First-principles data

compound  symmetry  functional  result
CoAl2  Fm-3m  r²SCAN  cell volume (Z = 4) 176.9 Å³; volume per atom 14.74 Å³
diyttrium carbide electride  R-3m, No. 166  HSE06  cell volume (hexagonal axes, Z = 3) 207.5 Å³
chalcopyrite ZnSiP2  I-42d  r²SCAN  cell volume V (Z = 4) 302.7 Å³
Pt2Ti  P21/m, No. 11  r²SCAN  volume of the unit cell (24 atoms) 364.8 Å³
AgAl6  R-3  r²SCAN  unit cell volume (hexagonal axes, Z = 3) 341.3 Å³; volume per atom 16.25 Å³
L12 GaFe3  -  LAK  unit-cell volume 51.82 Å³; number of atoms in the cell 4
B2 RuZr  Pm-3m, No. 221  r²SCAN  volume of the conventional unit cell 34.62 Å³; number of formula units Z 1
NbBiK2O6  Pmc21, No. 26  r²SCAN  volume of the unit cell 274.4 Å³; number of atoms in the cell 20
MgSc2O4  Cmce  HSE06  unit-cell volume 322.3 Å³; number of formula units Z 4
Cd2SSe  P3m1, No. 156  SevenNet-l3i5 (machine-learned potential)  volume of the conventional unit cell 112.3 Å³; number of formula units Z 1
BaB6 (barium hexaboride)  Pm-3m, No. 221  optB88-vdW  unit cell volume (Z = 1) 78.45 Å³
Cu4Si2S4TeSe  Cm, No. 8  r²SCAN  cell volume V 464.2 Å³; number of formula units Z 2
Pb2ScNaO6  R3, No. 146  MACE-MPA-0 (machine-learned potential)  unit cell volume (hexagonal axes, 30 atoms) 416.5 Å³; volume per atom 13.88 Å³
Sr2CaLaO4  P2/m  r²SCAN  volume of the conventional unit cell (Z = 1) 130.4 Å³; volume per atom 16.30 Å³
Al6NiCu3Co2  Pm, No. 6  r²SCAN  conventional cell volume 145.2 Å³; number of formula units Z 1
AlGa3As4  P3m1, No. 156  PET-OMAD-S (machine-learned potential)  unit-cell volume 182.2 Å³; number of formula units Z 1
Pb2SSe  R-3m  PET-OMAD-S (machine-learned potential)  volume of the unit cell (hexagonal axes, 12 atoms) 324.6 Å³; volume per atom 27.05 Å³
LaAg5Ba2Se5S  Cm, No. 8  r²SCAN  unit cell volume 732.7 Å³; number of formula units Z 2
GaIn4BP6  Cm  PBEsol  volume of the unit cell 523.1 Å³; number of atoms in the cell 24; volume per atom 21.79 Å³
CuGe2As3  Imm2, No. 44  PET-MAD-S 1.6 (machine-learned potential)  unit cell volume 265.4 Å³; number of formula units Z 2; volume per atom 22.12 Å³
BiIn2Te3  P-3m1  r2SCAN+rVV10  cell volume V 188.6 Å³; number of atoms in the cell 6
Ni  Fm-3m  PBE  cell volume V (4 atoms) 43.59 Å³
C14 Os2Zr  -  r²SCAN  volume of the conventional unit cell (Z = 4) 200.8 Å³; volume per atom 16.73 Å³
NiBaS2  P4/nmm, No. 129  r2SCAN+rVV10  cell volume (Z = 2) 175.1 Å³